## PbCsBr₂Cl [Cmcm]
HSEsol results
total magnetic moment: 0.00 μB per formula unit

## Rh₂CaO₆ [P3̄1m]
hybrid DFT (HSE06) results
remark: other calculations of this phase find no net moment
M_tot per f.u.: 4.00 μ_B

## SrH₂F₄ [Fddd]
DFT (r2SCAN) results
total spin moment per formula unit: 0.00 μB

## AlB2-type CrB₂ [P6/mmm]
DFT (r2SCAN) results
remark: other calculations of this phase find no net moment
total magnetic moment: 1.91 μB/formula unit

## Sn₂Pb₃Nb₃Ti₆K [C2/m]
r²SCAN+rVV10 results
magnetic moment per formula unit: 0.00 μB

## Mn₃OF₅ [P1]
r²SCAN+U results
net magnetic moment: 0.00 μB per formula unit

## Pt3Al [Pm-3m]
DFT (r2SCAN) results
net magnetic moment: 0.00 μB/formula unit

## MnMg₃Se₄ [P4̄m2]
r²SCAN+rVV10 results
total magnetic moment: 0.00 μB per formula unit

## Rh₂Se₃ [R3̄]
r²SCAN+rVV10 results
net moment per formula unit: 0.00 μB

## CoMn₂ [I4₁/amd]
DFT-PBEsol results
remark: not the ground state; doubtful
net magnetic moment: 0.72 μB/formula unit

## Ti₃Y [P6₃/mmc]
DFT (r2SCAN) results
total magnetic moment: 0.00 μB per formula unit

## ZnYbTlCl₇ [P1̄]
DFT (r2SCAN) results
remark: the magnetic order is undecided
magnetic moment: 0.5 μB per formula unit

## IrAlMgS₄ [Imma]
DFT (r2SCAN) results
magnetic moment: 0.00 μB per formula unit

## Y5H7Se4 [R3m]
r²SCAN+rVV10 results
M_tot per f.u.: 0.00 μ_B

## V₄SSeTe₆ [P3m1]
DFT-PBEsol results
remark: doubtful; another spin order may be lower
magnetic moment per formula unit: 3.40 μB

## Dy₄Se₇ [Pc]
DFT (r2SCAN) results
remark: 4f moments left out
net magnetic moment: 0.00 μB per formula unit